YPd2Zn (space group Fm-3m); PET-OMAD-S (machine-learned potential); unit cell volume (16 atoms) 274.7 Å³; volume per atom 17.17 Å³
monoclinic ordered RhTeI0.5Br0.5 (space group #8); r2SCAN+rVV10; conventional cell volume 318.6 Å³; number of atoms in the cell 12
hexagonal Ga2SrAs2 (space group #194); optB88-vdW; unit cell volume 254.1 Å³; number of atoms in the cell 10
orthorhombic SnTiBa2O6 (space group #25); rigid-ion Morse (force field) (remark: doubtful); conventional cell volume (Z = 1) 134.4 Å³
trigonal CrSi35C36 (space group #156); r2SCAN; unit cell volume (72 atoms) 747.4 Å³
monoclinic ordered Cd0.4Hg0.6Se0.4Te0.6 (space group #8); r2SCAN; volume of the unit cell 656.1 Å³; number of atoms in the cell 20
monoclinic Si2CSn (space group #8); PBEsol; unit cell volume (Z = 6) 409.3 Å³
tetragonal CdZr (space group #123); r2SCAN; conventional cell volume 132.2 Å³; number of atoms in the cell 6; volume per atom 22.03 Å³
orthorhombic Sb2O3F3 (space group #38); r2SCAN+rVV10; unit cell volume (Z = 2) 281.4 Å³
TiWSe4 (space group P-6m2); r2SCAN+D3(BJ); unit cell volume 127.4 Å³; number of formula units Z 1
hexagonal InAl (space group #187); PET-MAD-S 1.6 (machine-learned potential); unit cell volume 41.86 Å³; number of formula units Z 1
trigonal CoRu7Nb2 (space group #156); HSE06 (remark: doubtful); conventional cell volume 140.8 Å³; number of formula units Z 1
orthorhombic BeRbF3 (space group #19); PBEsol; unit-cell volume 327.9 Å³; number of atoms in the cell 20
hexagonal PtTiY (space group #189); r2SCAN; cell volume V (Z = 3) 185.6 Å³
cubic Mo5Ta3 (space group #229); PBEsol; volume of the conventional unit cell (16 atoms) 256.9 Å³; volume per atom 16.06 Å³
calcite calcium carbonate (space group #167); r2SCAN0; unit cell volume (hexagonal axes) 364.2 Å³; number of formula units Z 6
triclinic VMgO3 (space group #2); r2SCAN; cell volume 99.70 Å³; number of formula units Z 2; volume per atom 9.970 Å³
hexagonal Zr5KSe6 (space group #187); r2SCAN; unit cell volume 259.0 Å³; number of formula units Z 1
Ni3Cu10Zn9Ga4 (space group R-3m); r2SCAN; unit cell volume (hexagonal axes, 78 atoms) 963.3 Å³
tetragonal ZrHfC2 (space group #123); PBE; conventional cell volume 51.27 Å³; number of formula units Z 1; volume per atom 12.82 Å³
monoclinic BiRh2BaSb (space group #11); r2SCAN; volume of the conventional unit cell (10 atoms) 241.2 Å³
monoclinic copper diphosphide (space group #14); r2SCAN+rVV10; volume of the unit cell 189.7 Å³; number of atoms in the cell 12
Cs2SrF4 (space group I4/mmm); HISS+SOC; cell volume V 336.8 Å³; number of atoms in the cell 14
orthorhombic Hg2ZnMgSeTe3 (space group #25); MACE-MPA-0 (machine-learned potential); cell volume V 263.3 Å³; number of formula units Z 1; volume per atom 32.91 Å³
cubic gallium mononitride; PET-OMAD-S (machine-learned potential); cell volume 91.06 Å³; number of atoms in the cell 8
orthorhombic NiTaP (space group #62); r2SCAN; cell volume 152.9 Å³; number of atoms in the cell 12
orthorhombic Pt2ZrMg3 (space group #26); r2SCAN; cell volume 223.9 Å³; number of atoms in the cell 12
Sr3Hf2O7 (space group Cmc21); HSE06; unit cell volume 699.4 Å³; number of atoms in the cell 48
triclinic Ga13Fe11O32 (space group #2); r2SCAN+U; volume of the conventional unit cell (56 atoms) 588.0 Å³; volume per atom 10.50 Å³
cubic TiWV2 (space group #225); PET-OMat-S (machine-learned potential); unit-cell volume (16 atoms) 237.8 Å³
orthorhombic WCrN2 (space group #44); PET-OMat-S (machine-learned potential); conventional cell volume 74.86 Å³; number of formula units Z 2
CsZn4P3 (space group P4/mmm); MACE-MPA-0 (machine-learned potential); unit-cell volume (Z = 1) 177.8 Å³